DFT results

We ran r2SCAN with HSE06 band edges on zinc-site aluminum (AlZn) in orthorhombic ordered Cd₀.₅Zn₀.₅S (Pna2₁, No. 33) (optimal growth conditions for forming the defect) and found that its defect formation energy at mid-gap is -0.61 eV.

We ran DFT (r2SCAN) on monoclinic PbPd₆Mn₃ (C2/m, No. 12) and found that its density is 10.69 g/cm3, its signed distance to the hull of all other phases (positive above) is 25 meV atom⁻¹, its cohesive energy E_c is 4.14 eV atom⁻¹ and its DOS at the Fermi level is 0.20 per eV per atom.